Calculated properties

compound, space group, case, method, result
YScV2O8, I-4, "+1.5% biaxial strain in the (001) plane, other dimensions held", PBEsol, "lowest optical phonon frequency at Γ (imaginary shown as negative) 147.7 cm⁻¹; relative permittivity εr (electronic contribution, averaged over directions) 5.555; orientationally averaged refractive index in the long-wavelength limit 2.357; optical anisotropy Δn (ne − no) -0.137"
SnCuPd₂, I4/mmm, "biaxial ε∥ = -1.5%, (010) plane", r2SCAN, lowest optical phonon frequency at Γ (imaginary shown as negative) 94.89 cm⁻¹
Cu₈Ru, I4/mmm, 12 GPa, PBEsol, lowest optical phonon frequency at Γ (imaginary shown as negative) 158.4 cm⁻¹
In₄N₂PSb, P3m1, -, r2SCAN, lowest optical phonon frequency at Γ (imaginary shown as negative) 27.15 cm⁻¹
ZrCdF₆, Cmme, -, SevenNet-0+D3(BJ) (machine-learned potential), lowest optical phonon frequency at Γ (imaginary shown as negative) -42.14 cm⁻¹
In2TeS, R3m, -, PET-MAD-S 1.6 (machine-learned potential), lowest optical phonon frequency at Γ (imaginary shown as negative) 50.95 cm⁻¹
ordered Si₀.₁₂₅Ge₀.₈₇₅, P4̄m2, 4 GPa, LDA, lowest optical phonon frequency at Γ (imaginary shown as negative) 62.44 cm⁻¹
GaNb, Cmcm, "ε_biax = -1.5% in the (010) plane, all other strains zero", HSEsol, lowest optical phonon frequency at Γ (imaginary shown as negative) 97.55 cm⁻¹
reidite (ZrSiO4), I41/a, "+2.4% biaxial strain in the (001) plane, other dimensions held", r2SCAN, lowest optical phonon frequency at Γ (imaginary shown as negative) 183.5 cm⁻¹
Ga₇P₃As₄, R3m, -, PBEsol, lowest optical phonon frequency at Γ (imaginary shown as negative) 37.30 cm⁻¹
Zn3SnHg2S6, P1, -, PBEsol, lowest optical phonon frequency at Γ (imaginary shown as negative) 32.25 cm⁻¹
AlS, P6₃/mmc, 6 GPa, LDA, lowest optical phonon frequency at Γ (imaginary shown as negative) 59.53 cm⁻¹
Co₅Ru, Cmmm, -, MACE-MPA-0 (machine-learned potential), lowest optical phonon frequency at Γ (imaginary shown as negative) 136.0 cm⁻¹
NiTi, P21/m, -1% uniaxial strain along [100], PBEsol, lowest optical phonon frequency at Γ (imaginary shown as negative) 155.5 cm⁻¹
PtPdEu₂Ge₆, Amm2, -, MACE-MPA-0 (machine-learned potential), lowest optical phonon frequency at Γ (imaginary shown as negative) 57.80 cm⁻¹
ZnHg₂CdTe₄, R3m, -, PET-OMat-S (machine-learned potential), lowest optical phonon frequency at Γ (imaginary shown as negative) 20.76 cm⁻¹
Zn₂HgCdSe₄, R3m, -, Stillinger-Weber (force field), lowest optical phonon frequency at Γ (imaginary shown as negative) 38.46 cm⁻¹
Zn₃Cd₂SSe₄, R3m, "biaxial ε∥ = -1.5%, (112̄0) plane", PBEsol, lowest optical phonon frequency at Γ (imaginary shown as negative) 26.73 cm⁻¹
LiAgRh₄, Pmmm, [010]–[001] shear strain: +2.4%, HSE06, lowest optical phonon frequency at Γ (imaginary shown as negative) 74.71 cm⁻¹
Ga₂CaSiN₄, I4̄2m, 3 GPa, r2SCAN, "lowest optical phonon frequency at Γ (imaginary shown as negative) 201.5 cm⁻¹; relative permittivity εr (electronic contribution, averaged over directions) 5.332; orientationally averaged refractive index in the long-wavelength limit 2.309; optical anisotropy Δn (ne − no) -0.060"
ZrHfSe₃Te, P3m1, -2.25% [11̄00] uniaxial strain, rVV10, lowest optical phonon frequency at Γ (imaginary shown as negative) 21.92 cm⁻¹
CdSbP, C2, -, PBEsol, lowest optical phonon frequency at Γ (imaginary shown as negative) 45.27 cm⁻¹
CdRb₂GeS₄, I4̄, -, r2SCAN, "lowest optical phonon frequency at Γ (imaginary shown as negative) 46.65 cm⁻¹; relative permittivity εr (electronic contribution, averaged over directions) 4.203; orientationally averaged refractive index in the long-wavelength limit 2.050; optical anisotropy Δn (ne − no) -0.100"
InAlNb₄Hf₄, Cmmm, -, PET-OMat-S (machine-learned potential), lowest optical phonon frequency at Γ (imaginary shown as negative) 73.48 cm⁻¹